Computed values

Q: What does GFN1-xTB (tight binding) give for Al3Ga2P4Sb (Cm, No. 8)?
A: The unit cell volume is 449.5 Å³, the number of atoms in the cell is 20 and the volume per atom is 22.47 Å³.

Task: estimate the GGA-PBEsol result for La3Cu2 (Fmmm, No. 69).
Answer: cell volume 502.5 Å³ and number of formula units Z 4

Task: estimate the MACE-MPA-0 (machine-learned potential) result for Ca2AlTaO6 (I4/m, No. 87).
Answer: volume of the unit cell 229.5 Å³ and number of atoms in the cell 20

Task: estimate the SCAN result for Sn2Ta2O7 (Fd-3m, No. 227).
Answer: cell volume 1193 Å³ and number of formula units Z 8

Task: estimate the r²SCAN result for Sc2Zn (P63/mmc).
Answer: cell volume 122.2 Å³, number of formula units Z 2 and volume per atom 20.36 Å³

Task: estimate the HSE result for Sr3OS2 (P-3m1, No. 164).
Answer: cell volume (6 atoms) 142.5 Å³ and volume per atom 23.75 Å³

Q: What does GGA-PBEsol give for Ga4AlAs5 (I-4, No. 82)?
A: The unit cell volume is 460.3 Å³ and the number of formula units Z is 2.

Task: estimate the GGA-PBEsol result for Ge4As7N (R3, No. 146).
Answer: unit cell volume (hexagonal axes) 683.9 Å³ and number of atoms in the cell 36

Task: estimate the PET-OMat-S (machine-learned potential) result for CrNiTe2 (P-3m1, No. 164).
Answer: volume of the unit cell 80.09 Å³ and number of formula units Z 1

Q: What does HSE give for CdGa2HfN4 (P3m1, No. 156)?
A: The unit cell volume is 99.92 Å³ and the number of formula units Z is 1.

Q: What does PET-MAD-S 1.6 (machine-learned potential) give for NaSrP (P-62m, No. 189)?
A: The unit cell volume (9 atoms) is 227.6 Å³.

Q: What does PET-OMat-S (machine-learned potential) give for Ba4SrCa3Bi4 (I-42m, No. 121)?
A: The cell volume is 986.8 Å³ and the number of atoms in the cell is 24.

Q: What does r²SCAN+U give for RbCaNpBr6 (P-31c, No. 163)?
A: The volume of the conventional unit cell is 729.2 Å³ and the number of atoms in the cell is 18.

Task: estimate the r²SCAN+rVV10 result for GaNb4Te4Se4 (F-43m, No. 216).
Answer: unit cell volume (52 atoms) 1316 Å³

Q: What does GGA-PBEsol give for GeSn11 (P31m, No. 157)?
A: The volume of the conventional unit cell is 404.6 Å³ and the number of formula units Z is 1.

Task: estimate the rev-vdW-DF2 result for TaNbS4 (Cm, No. 8).
Answer: unit-cell volume 924.0 Å³ and number of atoms in the cell 48

Task: estimate the BEEF-vdW result for RbAgPbF6 (P312, No. 149).
Answer: volume of the unit cell (9 atoms) 196.8 Å³ and volume per atom 21.86 Å³

Q: What does r²SCAN give for CaRu2Si2 (Fddd, No. 70)?
A: The volume of the unit cell is 732.8 Å³, the number of formula units Z is 8 and the volume per atom is 18.32 Å³.

Task: estimate the r²SCAN+rVV10 result for Hf2VMn3 (P6_3/mmc, No. 194).
Answer: conventional cell volume 184.0 Å³ and number of formula units Z 2

Task: estimate the r²SCAN result for Fe3CdAlB3 (Cmcm, No. 63).
Answer: conventional cell volume 323.5 Å³ and number of atoms in the cell 32

Task: estimate the r²SCAN result for Ti4IrNiAl6 (Imm2, No. 44).
Answer: volume of the conventional unit cell 358.2 Å³ and number of atoms in the cell 24

Task: estimate the r²SCAN+D4 result for LiBiBr4 (C2/m, No. 12).
Answer: conventional cell volume 366.2 Å³ and number of atoms in the cell 12

Q: What does r²SCAN give for EuGaSiH (P3m1, No. 156)?
A: The cell volume (4 atoms) is 69.40 Å³.

Q: What does GGA-PBEsol give for Co2FeAl (P4/mmm, No. 123)?
A: The cell volume V (4 atoms) is 44.52 Å³.